Calculated properties

Within r2SCAN, SnLaLi (F-43m, #216) is found to have a cell volume (12 atoms) of 391.0 Å³.
21R-carborundum was studied in SevenNet-0 (machine-learned potential), where its volume of the conventional unit cell (hexagonal axes, Z = 21) equals 440.8 Å³.